crystal; symmetry; system; functional; remark; result
ZrSnF₆; P2/c, No. 13; Al-on-Zr substitution (Al_{Zr}), in the growth environment that most promotes this defect; r2SCAN+rVV10 with HSE06 band edges; further charges may be stable; "formation energy in the 0 charge state with the Fermi level at the valence band maximum 2.56 eV; formation energy in the -1 charge state with the Fermi level at the valence band maximum 4.12 eV"
Si₂ON₂; Cmc2₁, No. 36; -; r2SCAN+SOC; -; "VB spin splitting 0.00 meV; spin splitting of the conduction band 0.00 meV"
Cu₂HgZrSe₂Te₂; Fmm2, No. 42; +1% (100) biaxial strain; HSE06 hybrid DFT; -; "calculated Eg^dir 1.163 eV; energy difference ΔE with respect to the unstrained lattice 1.314 meV atom⁻¹; average of the two in-plane principal stresses (tension taken as positive) 0.758 GPa"
TiRh₃Zn₂; Cmmm, No. 65; -; r2SCAN meta-GGA; -; bulk modulus K 204 GPa